First-principles data

crystal; space group; system; functional; remark; result; measured
Rb2SrNp2O7; I4/mmm; -; r²SCAN+U; -; formation energy -2.95 eV atom⁻¹; -
hcp Gd; -; -; HSE06 hybrid DFT; -; "elastic tensor component C33 81.0 GPa; elastic tensor component C44 26.1 GPa; elastic tensor component C66 27.2 GPa"; C33 = 71.9 GPa (α, hcp, single crystal, 298 K, adiabatic), C44 = 20.77 GPa (single crystal, 300 K)
rhombohedral B4C; R-3m; on the r2SCAN structure; AFQMC, under hydrostatic pressure; in a supercell of 15 atoms, carried to the infinite crystal by the RPA; bulk modulus 232 GPa; bulk modulus = 253.7 GPa (298 K)
La5RuGa2; Pbam, orthorhombic; 99Ru nuclear gamma resonance (NGR) spectrum; r2SCAN meta-GGA; -; "Ru Mössbauer isomer shift with respect to ruthenium metal 0.30 mm/s; Mössbauer quadrupole coupling of ruthenium 0.95 mm/s; main component Vzz of the EFG tensor at Ru 12.2 ×10²¹ V/m²; EFG asymmetry parameter η at the Ru site 0.93"; -
Ti3C2; C2/m, monoclinic; -; r2SCAN meta-GGA; -; "absorption cross section per unit volume of a small sphere in water from 400 to 700 nm 14 μm²/μm³; absorption cross section per unit volume of a small sphere in water from 700 to 1350 nm 5.9 μm²/μm³"; -
LaIrSb3; Pbcm; gap: HSE06, wavelength: 193, period: 100, width: 30, height: 150; r²SCAN, with independent particles; -; "n (film, λ = 193 nm) 1.55; film k at 193 nm 2.28"; -
Ca2Co3O8; P-1, triclinic; -; GW (G0W0@r²SCAN); -; "calculated minimum vertical gap between the valence and conduction bands 1.28 eV; calculated electronic band gap Eg with SOC included 1.28 eV; VBM splitting between the two spin channels 0.04 eV; separation of the spin-resolved conduction band edges Ec↑ and Ec↓ 0.21 eV; quasiparticle weight at the valence band maximum 0.63; renormalisation factor Z at the conduction-band minimum 0.62"; -
YRhPdAu; Pmmm, orthorhombic; -; r2SCAN meta-GGA; -; density of electronic states at εF 0.52 per eV per atom; -
CaHfAsP; R3m; -; r2SCAN meta-GGA; -; "main component Vzz of the EFG tensor at Ca -0.16 ×10²¹ V/m²; EFG asymmetry parameter η at the Ca site 0.00; abs(CQ) for Ca 0.162 MHz; frequency of the uppermost Ca NQR line 0.035 MHz; main component Vzz of the EFG tensor at Hf -4.29 ×10²¹ V/m²; EFG asymmetry parameter η at the Hf site 0.00"; -
Mo3Al2Ge4; C222; -; r2SCAN meta-GGA; -; "density 7.78 g/cm^3; decomposition energy (negative if stable) 13 meV/atom; cohesive energy Ec 4.61 eV atom⁻¹; D(EF) 0.54 per eV per atom"; -
YRh2Zn3; Cmcm, orthorhombic; -; r2SCAN meta-GGA; -; "ħω_p 4.27 eV; r.m.s. Fermi speed 5.31 ×10⁵ m/s; product of resistivity and mean free path 15.6 ×10⁻¹⁶ Ω m²; plasma frequency along the direction where it is lowest 3.04 eV; ħω_p (max) 4.82 eV; ρλ product along the best axis 12.7 ×10⁻¹⁶ Ω m²"; -
HoGa2; P6/mmm, hexagonal; -; r2SCAN meta-GGA; -; "elastic stiffness constant C11 201 GPa; elastic stiffness constant C12 64.7 GPa; elastic stiffness constant C13 33.1 GPa; elastic stiffness constant C33 127 GPa; elastic stiffness constant C44 59.2 GPa"; -